DFT results

Q: What does DFT-PBEsol give for Ca3InPd4 in Im-3m?
A: The mean linear thermal expansion coefficient at 300 K is 19.73 10⁻⁶/K, the mean Grüneisen parameter at 300 K is 2.246, the heat capacity at constant pressure at 300 K is 202.40 J/(mol K) and the entropy at 298.15 K is 333.76 J/(mol K).

Task: estimate the DFT (r2SCAN) result for Sr2NdTaO6 in P21/c, #14.
Answer: vibrational entropy (50 K) 22 J/(mol K), vibrational entropy (100 K) 74 J/(mol K), vibrational entropy (200 K) 172 J/(mol K), vibrational entropy (298 K) 249 J/(mol K), vibrational entropy (600 K) 405 J/(mol K) and vibrational entropy (1000 K) 528 J/(mol K)